First-principles data

DFT-r2SCAN run on tetragonal ScTaSi2O8 (space group No. 119), at T = 600 K finished: phononic part of the thermal conductivity for heat flow along the crystallographic a axis = 7.2 W/m·K, LTC along the b-axis = 7.2 W/m·K, κL,c = 8.1 W/m·K